Computed values

Q: What does DFT-r2SCAN give for orthorhombic Y<sub>11</sub>Mg<sub>9</sub>Ni<sub>4</sub> (#65)?
A: The volume is 24.5 Å³/atom.

Q: What does DFT-PBEsol give for Os3RuSe8 (R-3)?
A: The volume is 17.4 Å³/atom.

Q: What does DFT-r2SCAN give for a chemically disordered alloy of AlNb<sub>x</sub>Ta<sub>1−x</sub>O<sub>4</sub> (x = 0.25) (#12)?
A: The volume is 11.8 Å³/atom.

Q: What does DFT-r2SCAN give for trigonal Y<sub>7</sub>Rh<sub>6</sub>Sn<sub>23</sub> (#164)?
A: The volume is 23.2 Å³/atom.